Simulation summary

crystal, space group, case, theory, remark, result
Ca₅Ga₂Sb₆, Pbam, "C_Sb center, site 4g at 0.16 0.82 0", HSE06 hybrid DFT, -, acceptor ionization energy (0/-1) 0.02 eV; acceptor level (0/-1) below E_c 0.35 eV
orthorhombic germanium monosulfide, Pnma, V_S center, r2SCAN+rVV10 with HSE06 band edges, further charges may be stable, double donor level (+2/+1) above E_v 0.36 eV; double donor level (+2/+1) below E_c 1.33 eV; donor level (+1/0) above E_v 0.50 eV; donor ionization energy (+1/0) 1.19 eV; acceptor ionization energy (0/-1) 0.99 eV; acceptor level (0/-1) below E_c 0.69 eV
TlSbP₂Se₆, P2₁, "V_Se center, site 2a at 0.09 0.7 0.23", r2SCAN+rVV10 with HSE06 band edges, further charges may be stable, double donor level (+2/+1) above E_v 0.22 eV; double donor level (+2/+1) below E_c 1.85 eV; donor level (+1/0) above E_v 0.25 eV; donor ionization energy (+1/0) 1.83 eV
Ca₃In₂Si₃O₁₂, Ia3̄d, Co_In center, r2SCAN with HSE06 band edges, further charges may be stable, donor level (+1/0) above E_v 1.34 eV; donor ionization energy (+1/0) 4.32 eV; acceptor ionization energy (0/-1) 2.88 eV; acceptor level (0/-1) below E_c 2.79 eV
lithium scandate (LiScO₂), I4₁/amd, V_Sc center, HSE06 hybrid DFT, -, transition level (+1/-3) above E_v 1.39 eV; transition level (+1/-3) below E_c 4.37 eV
La3AgO6, P2/m, "O vacancy, site 2l at 0.5 0.25 0.5", DD-RSH-CAM, further charges may be stable, double donor level (+2/+1) above E_v 2.18 eV; double donor level (+2/+1) below E_c 1.25 eV
Si2(CN2)N2, Aea2, interstitial Fe, DD-RSH-CAM, further charges may be stable, double donor level (+2/+1) above E_v 3.79 eV; double donor level (+2/+1) below E_c 3.67 eV; transition level (+1/-1) above E_v 4.79 eV; transition level (+1/-1) below E_c 2.67 eV; double acceptor level (-1/-2) above E_v 6.24 eV; double acceptor level (-1/-2) below E_c 1.22 eV
strontium bismuth niobate (SrBi₂Nb₂O₉), Cmc2₁, "V_O center, site 4a at 0 0.3 0.46", r2SCAN with HSE06 band edges, further charges may be stable, double donor level (+2/+1) above E_v 3.31 eV